Simulation summary

Re2Si2Y in I4/mmm by r²SCAN => average volume per atom 17.0 Å³ per atom
IrO4Sc in P2_1/c by r²SCAN => Néel temperature 313 K, TMF 580 K, θCW 231 K, width of the magnon spectrum 327 meV, maximum magnon velocity v_max 36 km s⁻¹, magnon velocity (minimum) 18 km s⁻¹
AgGaP2S6 in C2 by r2SCAN+rVV10 shifted to the HSE06 gap => calculated excess of the optical onset over the energy gap 0.42 eV, direct absorption onset at α = 10 μm⁻¹ 3.72 eV, linear absorption coefficient (direct transitions, 589 nm) 0.00 per μm, photovoltaic efficiency limit of a 0.5 μm film from direct optical transitions 11.0 %
MgSc3Zn2 in P4/mmm by r²SCAN => average volume per atom 20.1 Å³ per atom